Calculated properties

formula	space group	theory	result
Zn3LiAg4	Im-3m	PBEsol	unit cell volume (Z = 2) 239.9 Å³; volume per atom 14.99 Å³
Ir2BaF12	P-1	r2SCAN+rVV10	unit cell volume 203.8 Å³; number of formula units Z 1; volume per atom 13.59 Å³
SnInAg10	C2/m	r2SCAN+SOC	unit cell volume 434.8 Å³; number of atoms in the cell 24
CaKCO3F	P-6m2	PET-MAD-S 1.6 (machine-learned potential)	unit cell volume 99.58 Å³; number of atoms in the cell 7; volume per atom 14.23 Å³
ScCsC6Te2	P2_1/m	r2SCAN+rVV10	unit cell volume (Z = 2) 466.6 Å³
NaCl-type lanthanum arsenide	-	SevenNet-0 (machine-learned potential)	unit cell volume (Z = 4) 236.0 Å³
Cs2UO4 (cesium uranate)	I4/mmm	r2SCAN	unit cell volume 290.3 Å³; number of formula units Z 2; volume per atom 20.73 Å³
Ag2Mg2RbKTe4	C222	r2SCAN	unit cell volume 634.4 Å³; number of atoms in the cell 20; volume per atom 31.72 Å³
FeC2N2	P-31m	r2SCAN	unit cell volume 192.2 Å³; number of formula units Z 3; volume per atom 12.81 Å³
CuBaPS4	I-4	r2SCAN0	unit cell volume 369.2 Å³; number of atoms in the cell 14
CGe3	P-4m2	r2SCAN	unit cell volume (4 atoms) 67.69 Å³; volume per atom 16.92 Å³
RbMg6AlGe3O14HF	P-1	r2SCAN	unit cell volume (Z = 2) 656.6 Å³
arsenopyrite iron arsenic sulfide	-	r2SCAN+rVV10	unit cell volume 169.1 Å³; number of formula units Z 4
In5AgCa	P4/mmm	optPBE-vdW	unit cell volume 185.3 Å³; number of atoms in the cell 7
BeCd3Se4	R3m	r2SCAN	unit cell volume (hexagonal axes, Z = 3) 620.7 Å³
AlGaRh2Ti2	P-6m2	rev-vdW-DF2	unit cell volume 88.31 Å³; number of formula units Z 1
IrO2	P42/mnm	MS2	unit cell volume 63.48 Å³; number of atoms in the cell 6; volume per atom 10.58 Å³
AlInCu2Se4	I-4	r2SCAN	unit cell volume 368.8 Å³; number of atoms in the cell 16
LuMgZn2	Fm-3m	r2SCAN	unit cell volume (16 atoms) 298.1 Å³
Sr(OH)F	P3m1	r2SCAN+rVV10	unit cell volume (4 atoms) 61.52 Å³; volume per atom 15.38 Å³
CaRh3CdSn	P3m1	PBE	unit cell volume (6 atoms) 105.5 Å³
Zn4CuBa4Cs2Si29	I-4	r2SCAN	unit cell volume (Z = 2) 1713 Å³
In2ScN3	Cmc2_1	PBE	unit cell volume (24 atoms) 371.4 Å³
Zr3Sc4N8	R-3m	r2SCAN	unit cell volume (hexagonal axes, Z = 3) 553.5 Å³